{"formula": "tetragonal In2Al3Sb5", "sg": "I-4m2, tetragonal", "case": "(1 0 0) face, 6.7 Å slab", "xc": "r2SCAN meta-GGA", "theoretical direct band gap [eV]": 0.712}